DFT results

K2NaInP2 (Ibam) by HSEsol -> unit cell volume 640.8 Å³, number of atoms in the cell 24, volume per atom 26.70 Å³
MgNb2O5 (Cmcm) by HSE06 hybrid DFT -> unit cell volume (Z = 4) 395.0 Å³
Rb2GeTeO6 (R3) by r2SCAN meta-GGA -> unit cell volume (hexagonal axes) 464.7 Å³, number of atoms in the cell 30
Nb6MnTl (Pm-3) by rMS-RPBEl -> unit cell volume 139.5 Å³, number of atoms in the cell 8, volume per atom 17.44 Å³
CaCd5P4 (P-3m1) by MS1 -> unit cell volume 221.4 Å³, number of formula units Z 1
Li2SiO3 (Cmc21) by rigid-ion Morse (force field) -> unit cell volume (Z = 4) 240.4 Å³
CuZnGa2 (Cmcm) by r²SCAN+SOC -> unit cell volume (16 atoms) 244.8 Å³, volume per atom 15.30 Å³
Mg2FeGaMo2O8 (Pmma) by r²SCAN+U -> unit cell volume 315.0 Å³, number of atoms in the cell 28
ZnAl4Sb4Te (R3m) by PET-OMAD-S (machine-learned potential) -> unit cell volume (hexagonal axes) 868.1 Å³, number of formula units Z 3, volume per atom 28.94 Å³
NiAs-type titanium(II) sulfide by MACE-MPA-0 (machine-learned potential) -> unit cell volume 59.37 Å³, number of atoms in the cell 4
AlB2As3 (R32) by DFT (PBE) -> unit cell volume (hexagonal axes, Z = 6) 744.2 Å³
seifertite (silicon dioxide) (Pbcn) by DFT (PBE) -> unit cell volume (Z = 4) 94.68 Å³
CH3N3O2Se (P-1) by HSE06+D3 -> unit cell volume 241.8 Å³, number of atoms in the cell 20, volume per atom 12.09 Å³
MgPd6P (R-3) by r2SCAN meta-GGA -> unit cell volume (hexagonal axes, 24 atoms) 371.3 Å³
PbBi2S4 (Pnma) by r²SCAN+rVV10 -> unit cell volume 700.3 Å³, number of atoms in the cell 28, volume per atom 25.01 Å³
TiSiC2 (R3m) by PET-OMAD-S (machine-learned potential) -> unit cell volume (hexagonal axes, 12 atoms) 139.7 Å³